According to r2SCAN with HSE06 band edges, a La atom occupying a Bi lattice site (La_Bi) in Bi2P4O13 [C2/c, monoclinic] (remark: further charges may be stable) has an E_ZPL (electron capture, initial charge +1) of 5.25 eV, a structural relaxation energy after a defect of charge +1 captures an electron of 1.44 eV, an avg. phonon energy (e⁻ capture at q = +1) of 72 meV, a Huang–Rhys factor S (lower bound, electron capture, q = +1) of 20.0, a configuration-coordinate crossing-point barrier for electron capture by the +1 charge state of 2.50 eV and a vertical emission energy for radiative electron capture by the +1 state of 3.80 eV.
According to r2SCAN+rVV10, K2Mg3Te4 [Cm, monoclinic] has a static dielectric constant κ of 9.1.
According to DFT (r2SCAN), Gd(SH)3 [P63/m, hexagonal] has a ΔHf of -0.95 eV per atom.
At the r2SCAN+rVV10 and r2SCAN level, Sr2SiSe4 [Ama2, orthorhombic] (remark: signs depend on the cell's orientation) shows a piezoelectric coefficient d15 of -31.3 pC/N, a piezoelectric coefficient d24 of 10.4 pC/N, a piezoelectric coefficient d31 of -13.3 pC/N, a piezoelectric coefficient d32 of 2.1 pC/N and a piezoelectric coefficient d33 of 10.5 pC/N.
At the r2SCAN+rVV10 with HSE06 band edges level, P4/nmm BaHBr(001) on Fd-3m Si(100), fit 2 shows a VBM of BaHBr relative to Si of -1.84 eV and a CBM of BaHBr relative to Si of 1.13 eV.
According to hybrid DFT (HSE06), BaNd2PtO5 [P4/mbm] has an electronic dielectric constant of 4.80, a refraction index of 2.19, a double refraction of 0.063, a sub-bandgap reflectance of 0.139 and a high-frequency polarizability α∞ of 18.2 Å³ per formula unit.
According to r2SCAN + SOC, Ag2HgGeO4 [Fmm2, orthorhombic] (remark: The undoped crystal's own electrons and holes change the coefficient by 10 μV/K or more up to 10²¹ per cm³ at 300 K, up to 10²¹ at 600 K and up to 10²¹ at 900 K, and the second set's often at heavier doping and lower temperature too. Those values, of which some even have their sign reversed, hang on the overlap, and on giving electrons and holes the same relaxation time. r2SCAN can close a real gap. HSE06 gives these bands a gap of 0.81 eV) has an intrinsic a-axis thermopower at 300 K of -12 μV/K, an intrinsic a-axis thermopower at 600 K of -43 μV/K, an intrinsic a-axis thermopower at 900 K of -61 μV/K, an intrinsic Seebeck coefficient along the b axis at 300 K of -18 μV/K, an intrinsic Seebeck coefficient along the b axis at 600 K of -43 μV/K and an intrinsic Seebeck coefficient along the b axis at 900 K of -58 μV/K.
According to hybrid DFT (HSE06), MgCo2P2 [I4/mmm, tetragonal] has an elastic constant C33 of 350.5 GPa, an elastic constant C44 of 75.76 GPa, a Voigt-Reuss-Hill Poisson ratio ν_VRH of 0.286, a vL (polycrystal) of 7.386 km s⁻¹, a shear sound speed (polycrystalline) of 4.043 km s⁻¹ and a ΘD (elastic) of 581.7 K.
At the r2SCAN+U level, tetragonal strontium nickel molybdate shows a strontium electric field gradient (Vzz) of -3.50 ×10²¹ V/m², a strontium electric field gradient (EFG) asymmetry parameter of 0.00, a Sr quadrupolar coupling constant CQ (absolute value) of 25.8 MHz, a highest ν_NQR(Sr) of 4.31 MHz, a nickel electric field gradient (Vzz) of 0.61 ×10²¹ V/m² and a nickel electric field gradient (EFG) asymmetry parameter of 0.01.
According to DFT (r2SCAN), Li2AlRhO4 [C2/m] has an energy separation between the two highest valence bands of 0.46 eV.
According to Boltzmann equation in PET-MAD, on a structure that the potential relaxed and DFT didn't, TiSi2N4 [P21/m, monoclinic] (temperature: 300) has a direction-averaged lattice thermal conductivity at 300 K from the phonon BTE with a machine-learning interatomic potential of 45.45 W/(m·K), a lattice thermal conductivity along the most conductive direction at 300 K from the Boltzmann transport equation with a machine-learned potential of 79.23 W/(m·K), a lattice thermal conductivity along the least conductive direction at 300 K (BTE, machine-learned potential) of 22.32 W/(m·K), a lattice thermal conductivity anisotropy ratio κ_max/κ_min at 300 K (BTE, machine-learned potential) of 3.55, a mean phonon thermal conductivity κph at 300 K for isotopically pure material (Boltzmann transport, machine-learned force field) of 46.47 W/(m·K) and a MLIP-BTE average phonon linewidth normalized by frequency at 300 K of 0.50 %.
At the r2SCAN+U level, the MnAlF5(001) surface [Cmcm, orthorhombic] (terminated by half a plane of AlF, with 2 F beneath) shows a surface energy of 0.83 J/m^2.
At the r2SCAN with HSE06 band edges level, a Ho atom occupying a Ga lattice site (Ho_Ga) in ordered Ga1.5Al0.5O3 [R-3, rhombohedral] (Wyckoff position 6c at (0, 0, 0.18)) (remark: 4f levels left out) shows an ε(+1/0) − Ev of 0.90 eV and a donor ionization energy (+1/0) of 4.38 eV.
At the DFT (r2SCAN) level, Zr3Zn4Se [I4/mcm, tetragonal] shows a shortest Zn–Zn distance of 2.46 Å and a NN Zr–Se separation of 2.58 Å.
At the r2SCAN+U shifted to the HSE06 gap level, RbFe(SeO3)(SeO4) [R-3m, rhombohedral] shows a long-wavelength refractive index of 1.79, an electronic dielectric constant of 3.22, a refractive index at a wavelength of 589 nm of 1.84, a double refraction at long wavelengths of 0.112, an optical anisotropy Δn (589 nm) of 0.131 and a reciprocal dispersive power of 22.
At the LDA (VWN) level, BaAs2 [P21/m, monoclinic] shows a calculated electronic band gap of 0.00 eV.
According to DFT (r2SCAN), YScMg4 [F-43m, cubic] has an absorption cross section per unit volume of a small sphere in water from 400 to 700 nm of 22 μm²/μm³ and an absorption cross section per unit volume of a small sphere in water from 700 to 1350 nm of 7.5 μm²/μm³.
According to DFT (r2SCAN), a random alloy of Cu3Sb0.875As0.125S4 [I-42m] (remark: The semilocal gap was 0.15 eV narrower at other k-points than at the end members' valleys, so the gap is too wide by about that) has an E_mix of 1.1 meV/atom, a solid-solution interaction parameter W of 0.079 eV per shared site, a crystallographic density Dx of 4.70 g/cm³ and a relative volume of mixing ΔV_mix/V_Vegard of 0.0 %.
At the DFT (LDA) level, PdPb2 [I4/mcm, tetragonal] shows a lattice parameter a of 6.801 Å and a unit-cell parameter c of 5.759 Å. Experimentally, it has a = 6.849, c = 5.833 Å (CuAl2 type, X-ray diffraction).
At the r2SCAN+rVV10 with HSE06 band edges level, interstitial S in CsPrS2 [R-3m] (remark: 4f levels left out) shows an ε(+2/0) − Ev of 0.64 eV, an Ec − ε(+2/0) of 2.37 eV, an ε(0/−2) − Ev of 2.75 eV and an Ec − ε(0/−2) of 0.25 eV.
According to DFT (r2SCAN), Sr2Zn3Al [Fmmm, orthorhombic] has a ρλ along the worst axis of 25.5 ×10⁻¹⁶ Ω m².
At the DFT (PBEsol) level, Ag2Al2SeS3 [C2] shows a mh* (harmonic average over directions) of 0.556 m_0, a polycrystalline shear modulus in the Voigt-Reuss-Hill approximation of 19.83 GPa, an E_Hill of 54.40 GPa, a Γ-point frequency of the computational cell's topmost phonon branch of 431.6 1/cm, a mixing energy relative to AgAlSe2 and AgAlS2 in the I-42d structure of 3.404 meV/atom and a Voigt-Reuss-Hill Poisson ratio ν_VRH of 0.371.
At the DFT (r2SCAN) level, HfVSb [I4/mmm, tetragonal] shows a V quadrupolar coupling constant CQ (absolute value) of 3.21 MHz, a highest ν_NQR(V) of 0.685 MHz, an antimony electric field gradient (Vzz) of 0.14 ×10²¹ V/m², an antimony electric field gradient (EFG) asymmetry parameter of 0.00, a Sb quadrupolar coupling constant CQ (absolute value) of 1.86 MHz and a highest ν_NQR(Sb) of 0.559 MHz.
At the DFT (r2SCAN) level, Co4Ni2Rh3 [C2/m, monoclinic] shows a shortest Co–Co distance of 2.42 Å, a NN Co–Ni separation of 2.49 Å and a NN Ni–Rh separation of 2.50 Å.
At the hybrid DFT (HSE06) level, TlCrRuO6 [P312, trigonal] shows a calculated electronic band gap of 1.75 eV.
At the HISS level, LaScNi2Sn2 [P-3m1, trigonal] (at 3 GPa) shows a lowest ω_opt(Γ) (< 0 if imaginary) of 99.56 1/cm.
According to DFT (r2SCAN), Au5InGa [P4/mmm, tetragonal] has a mean Au Bader volume of 20.7 Å3, a mean In Bader volume of 15.8 Å3 and a mean Ga Bader volume of 11.4 Å3.
According to r2SCAN+rVV10, Mo(110) on top of Zr-ended Zr2SnC(0001) (211 MAX structure) has a work of interfacial separation per unit area of 4.39 J/m^2, a Wad (capped at 2γ_metal) of 4.39 J/m^2, a contact angle (CA) of 72.4 deg and an interfacial separation of 2.55 Å.
According to DFT (r2SCAN), BaMgIrGa2 [P4/mmm, tetragonal] has a magnetization M of 0.09 Bohr magnetons per atom.
According to DFT (r2SCAN), Co4GeAs3 [Pm, monoclinic] has a mean net atomic charge of Co from Bader analysis of 0.09 e, a mean net atomic charge of Ge from Bader analysis of 0.17 e and a mean net atomic charge of As from Bader analysis of -0.18 e.
According to hybrid DFT (HSE06), a neutral O interstitial in Ba2VPO7 [Cm] (33-atom cell) has a largest host-atom relaxation distance of 0.803 Å.
According to r2SCAN+rVV10 with HSE06 band edges, CuPd(110) on top of In2O3(110) (bixbyite structure) has a Schottky barrier Φn of 0.19 eV.